Simulation summary

LuAgSi (P-62m) by HSE06 with spin–orbit coupling => undoped Seebeck coefficient at 300 K -17 μV K⁻¹, undoped Seebeck coefficient at 600 K -18 μV K⁻¹, undoped Seebeck coefficient at 900 K -10 μV K⁻¹